Calculated properties

AgCSO3F3 (space group R-3) was studied in r²SCAN+rVV10, where its phonon contribution to the entropy (T = 50 K) equals 49.5 J/(mol K), its phonon contribution to the entropy (T = 100 K) equals 99.0 J/(mol K), its phonon contribution to the entropy (T = 200 K) equals 171.0 J/(mol K), its phonon contribution to the entropy (T = 298 K) equals 225.9 J/(mol K), its phonon contribution to the entropy (T = 600 K) equals 345.6 J/(mol K) and its phonon contribution to the entropy (T = 1000 K) equals 449.1 J/(mol K).
UCs2O2Cl4 (space group C2/m) was studied in r²SCAN+rVV10, where its phonon contribution to the entropy (T = 50 K) equals 74.7 J/(mol K), its phonon contribution to the entropy (T = 100 K) equals 162.9 J/(mol K), its phonon contribution to the entropy (T = 200 K) equals 283.5 J/(mol K), its phonon contribution to the entropy (T = 298 K) equals 362.7 J/(mol K), its phonon contribution to the entropy (T = 600 K) equals 510.3 J/(mol K) and its phonon contribution to the entropy (T = 1000 K) equals 622.8 J/(mol K).
Within r²SCAN+rVV10, Bi2SrSe4 (space group R-3m) is found to have a phonon contribution to the entropy (T = 50 K) of 53.2 J/(mol K), a phonon contribution to the entropy (T = 100 K) of 133.7 J/(mol K), a phonon contribution to the entropy (T = 200 K) of 241.5 J/(mol K), a phonon contribution to the entropy (T = 298 K) of 308.7 J/(mol K), a phonon contribution to the entropy (T = 600 K) of 429.1 J/(mol K) and a phonon contribution to the entropy (T = 1000 K) of 517.3 J/(mol K).
Within r²SCAN, filled skutterudite Fe4ThP12 is found to have a phonon contribution to the entropy (T = 50 K) of 12 J/(mol K), a phonon contribution to the entropy (T = 100 K) of 56 J/(mol K), a phonon contribution to the entropy (T = 200 K) of 192 J/(mol K), a phonon contribution to the entropy (T = 298 K) of 318 J/(mol K), a phonon contribution to the entropy (T = 600 K) of 585 J/(mol K) and a phonon contribution to the entropy (T = 1000 K) of 794 J/(mol K).
Within r²SCAN, ScAl2CON (space group R-3m) is found to have a phonon contribution to the entropy (T = 50 K) of 1.8 J/(mol K), a phonon contribution to the entropy (T = 100 K) of 10.8 J/(mol K), a phonon contribution to the entropy (T = 200 K) of 42.6 J/(mol K), a phonon contribution to the entropy (T = 298 K) of 77.4 J/(mol K), a phonon contribution to the entropy (T = 600 K) of 160.8 J/(mol K) and a phonon contribution to the entropy (T = 1000 K) of 232.2 J/(mol K).
GaMgYS4 (space group Imma) was studied in r²SCAN, where its phonon contribution to the entropy (T = 50 K) equals 15.4 J/(mol K), its phonon contribution to the entropy (T = 100 K) equals 56.7 J/(mol K), its phonon contribution to the entropy (T = 200 K) equals 137.9 J/(mol K), its phonon contribution to the entropy (T = 298 K) equals 198.1 J/(mol K), its phonon contribution to the entropy (T = 600 K) equals 314.3 J/(mol K) and its phonon contribution to the entropy (T = 1000 K) equals 401.8 J/(mol K).
Li2O2 (space group P-6m2) was studied in r²SCAN, where its phonon contribution to the entropy (T = 50 K) equals 1.6 J/(mol K), its phonon contribution to the entropy (T = 100 K) equals 9.2 J/(mol K), its phonon contribution to the entropy (T = 200 K) equals 35.6 J/(mol K), its phonon contribution to the entropy (T = 298 K) equals 61.2 J/(mol K), its phonon contribution to the entropy (T = 600 K) equals 119.6 J/(mol K) and its phonon contribution to the entropy (T = 1000 K) equals 167.6 J/(mol K). Experiment gives Li2O2 (hexagonal, P63/mmc) a standard entropy of 13.5 cal/(mol K).
CoNdSi3 (space group I4mm) was studied in r²SCAN, where its phonon contribution to the entropy (T = 50 K) equals 8.0 J/(mol K), its phonon contribution to the entropy (T = 100 K) equals 34.0 J/(mol K), its phonon contribution to the entropy (T = 200 K) equals 88.0 J/(mol K), its phonon contribution to the entropy (T = 298 K) equals 130.0 J/(mol K), its phonon contribution to the entropy (T = 600 K) equals 211.5 J/(mol K) and its phonon contribution to the entropy (T = 1000 K) equals 274.0 J/(mol K).
Co7W (space group P-6m2) was studied in r²SCAN, where its phonon contribution to the entropy (T = 50 K) equals 12.0 J/(mol K), its phonon contribution to the entropy (T = 100 K) equals 60.0 J/(mol K), its phonon contribution to the entropy (T = 200 K) equals 158.4 J/(mol K), its phonon contribution to the entropy (T = 298 K) equals 229.6 J/(mol K), its phonon contribution to the entropy (T = 600 K) equals 363.2 J/(mol K) and its phonon contribution to the entropy (T = 1000 K) equals 464.0 J/(mol K).
Within r²SCAN, CuMg2 (space group Fddd) is found to have a phonon contribution to the entropy (T = 50 K) of 6.3 J/(mol K), a phonon contribution to the entropy (T = 100 K) of 26.7 J/(mol K), a phonon contribution to the entropy (T = 200 K) of 64.8 J/(mol K), a phonon contribution to the entropy (T = 298 K) of 91.8 J/(mol K), a phonon contribution to the entropy (T = 600 K) of 141.9 J/(mol K) and a phonon contribution to the entropy (T = 1000 K) of 179.7 J/(mol K). When it is measured, the standard entropy is 92.3 J/(mol K) (orthorhombic, 298 K).
Nb2CuO6 (space group P-1) was studied in r²SCAN, where its phonon contribution to the entropy (T = 50 K) equals 9.9 J/(mol K), its phonon contribution to the entropy (T = 100 K) equals 40.5 J/(mol K), its phonon contribution to the entropy (T = 200 K) equals 109.8 J/(mol K), its phonon contribution to the entropy (T = 298 K) equals 170.1 J/(mol K), its phonon contribution to the entropy (T = 600 K) equals 302.4 J/(mol K) and its phonon contribution to the entropy (T = 1000 K) equals 411.3 J/(mol K).
Within r²SCAN+U, FeBa2As2O6 (space group C2/m) is found to have a phonon contribution to the entropy (T = 50 K) of 33 J/(mol K), a phonon contribution to the entropy (T = 100 K) of 100 J/(mol K), a phonon contribution to the entropy (T = 200 K) of 216 J/(mol K), a phonon contribution to the entropy (T = 298 K) of 300 J/(mol K), a phonon contribution to the entropy (T = 600 K) of 472 J/(mol K) and a phonon contribution to the entropy (T = 1000 K) of 607 J/(mol K).
Within r²SCAN, CuNO3 (space group R-3c) is found to have a phonon contribution to the entropy (T = 50 K) of 10.0 J/(mol K), a phonon contribution to the entropy (T = 100 K) of 34.0 J/(mol K), a phonon contribution to the entropy (T = 200 K) of 75.0 J/(mol K), a phonon contribution to the entropy (T = 298 K) of 106.0 J/(mol K), a phonon contribution to the entropy (T = 600 K) of 173.5 J/(mol K) and a phonon contribution to the entropy (T = 1000 K) of 231.0 J/(mol K).
Sr6ScAlB6O18 (space group R-3) was studied in r²SCAN, where its phonon contribution to the entropy (T = 50 K) equals 32 J/(mol K), its phonon contribution to the entropy (T = 100 K) equals 134 J/(mol K), its phonon contribution to the entropy (T = 200 K) equals 358 J/(mol K), its phonon contribution to the entropy (T = 298 K) equals 550 J/(mol K), its phonon contribution to the entropy (T = 600 K) equals 979 J/(mol K) and its phonon contribution to the entropy (T = 1000 K) equals 1347 J/(mol K).
Within r²SCAN, Sn2Be2AsP3 (space group C2) is found to have a phonon contribution to the entropy (T = 50 K) of 16.8 J/(mol K), a phonon contribution to the entropy (T = 100 K) of 55.2 J/(mol K), a phonon contribution to the entropy (T = 200 K) of 130.4 J/(mol K), a phonon contribution to the entropy (T = 298 K) of 192.0 J/(mol K), a phonon contribution to the entropy (T = 600 K) of 317.6 J/(mol K) and a phonon contribution to the entropy (T = 1000 K) of 416.0 J/(mol K).
NbEuNaKO5 (space group P4/nmm) was studied in r²SCAN, where its phonon contribution to the entropy (T = 50 K) equals 18.9 J/(mol K), its phonon contribution to the entropy (T = 100 K) equals 62.1 J/(mol K), its phonon contribution to the entropy (T = 200 K) equals 146.7 J/(mol K), its phonon contribution to the entropy (T = 298 K) equals 213.3 J/(mol K), its phonon contribution to the entropy (T = 600 K) equals 352.8 J/(mol K) and its phonon contribution to the entropy (T = 1000 K) equals 462.6 J/(mol K).
Within r²SCAN+rVV10, CrBa5N5 (space group C2/m) is found to have a phonon contribution to the entropy (T = 50 K) of 45 J/(mol K), a phonon contribution to the entropy (T = 100 K) of 122 J/(mol K), a phonon contribution to the entropy (T = 200 K) of 242 J/(mol K), a phonon contribution to the entropy (T = 298 K) of 329 J/(mol K), a phonon contribution to the entropy (T = 600 K) of 503 J/(mol K) and a phonon contribution to the entropy (T = 1000 K) of 638 J/(mol K).
Within r²SCAN+rVV10, Bi2Te2S (space group R3m) is found to have a phonon contribution to the entropy (T = 50 K) of 47.5 J/(mol K), a phonon contribution to the entropy (T = 100 K) of 108.0 J/(mol K), a phonon contribution to the entropy (T = 200 K) of 185.5 J/(mol K), a phonon contribution to the entropy (T = 298 K) of 233.5 J/(mol K), a phonon contribution to the entropy (T = 600 K) of 319.5 J/(mol K) and a phonon contribution to the entropy (T = 1000 K) of 383.0 J/(mol K).
hexagonal DyO3H3 (space group P63/m) was studied in r²SCAN, where its phonon contribution to the entropy (T = 50 K) equals 7.0 J/(mol K), its phonon contribution to the entropy (T = 100 K) equals 24.5 J/(mol K), its phonon contribution to the entropy (T = 200 K) equals 67.2 J/(mol K), its phonon contribution to the entropy (T = 298 K) equals 105.7 J/(mol K), its phonon contribution to the entropy (T = 600 K) equals 192.5 J/(mol K) and its phonon contribution to the entropy (T = 1000 K) equals 265.3 J/(mol K). Experiment gives DyO3H3 (amorphous) a standard entropy of 151 J/(mol K).
Within r²SCAN, Cu3Si (space group Pm-3m) is found to have a phonon contribution to the entropy (T = 50 K) of 8.4 J/(mol K), a phonon contribution to the entropy (T = 100 K) of 35.6 J/(mol K), a phonon contribution to the entropy (T = 200 K) of 86.4 J/(mol K), a phonon contribution to the entropy (T = 298 K) of 122.0 J/(mol K), a phonon contribution to the entropy (T = 600 K) of 189.2 J/(mol K) and a phonon contribution to the entropy (T = 1000 K) of 239.6 J/(mol K).
double perovskite HfMgLa2O6 was studied in r²SCAN, where its phonon contribution to the entropy (T = 50 K) equals 17 J/(mol K), its phonon contribution to the entropy (T = 100 K) equals 59 J/(mol K), its phonon contribution to the entropy (T = 200 K) equals 148 J/(mol K), its phonon contribution to the entropy (T = 298 K) equals 222 J/(mol K), its phonon contribution to the entropy (T = 600 K) equals 376 J/(mol K) and its phonon contribution to the entropy (T = 1000 K) equals 499 J/(mol K).
Within r²SCAN, VLi3O4 (space group Pnma) is found to have a phonon contribution to the entropy (T = 50 K) of 4.8 J/(mol K), a phonon contribution to the entropy (T = 100 K) of 22.4 J/(mol K), a phonon contribution to the entropy (T = 200 K) of 73.6 J/(mol K), a phonon contribution to the entropy (T = 298 K) of 122.4 J/(mol K), a phonon contribution to the entropy (T = 600 K) of 236.8 J/(mol K) and a phonon contribution to the entropy (T = 1000 K) of 332.0 J/(mol K).
Within r²SCAN, CdK6O4 (space group P63mc) is found to have a phonon contribution to the entropy (T = 50 K) of 37 J/(mol K), a phonon contribution to the entropy (T = 100 K) of 122 J/(mol K), a phonon contribution to the entropy (T = 200 K) of 263 J/(mol K), a phonon contribution to the entropy (T = 298 K) of 361 J/(mol K), a phonon contribution to the entropy (T = 600 K) of 544 J/(mol K) and a phonon contribution to the entropy (T = 1000 K) of 683 J/(mol K).
Within r²SCAN, V2CP MAX phase (space group P63/mmc) is found to have a phonon contribution to the entropy (T = 50 K) of 1.2 J/(mol K), a phonon contribution to the entropy (T = 100 K) of 9.2 J/(mol K), a phonon contribution to the entropy (T = 200 K) of 38.0 J/(mol K), a phonon contribution to the entropy (T = 298 K) of 64.8 J/(mol K), a phonon contribution to the entropy (T = 600 K) of 124.8 J/(mol K) and a phonon contribution to the entropy (T = 1000 K) of 173.2 J/(mol K).